Computed values

Crystal  Space group  Method  Mean atomic volume at T = 300 K (r²SCAN, lattice vibrations included) [Å³ per atom]
Zr-Mn-Ga compound Zr<sub>3</sub>Mn<sub>2</sub>Ga<sub>6</sub>  Pmmn, No. 59  r2SCAN, at 300 K with vibrations  17.19
manganese iron nickel boride MnFeNi<sub>2</sub>B<sub>4</sub>  Pmm2, No. 25  r2SCAN, at 300 K with vibrations  8.20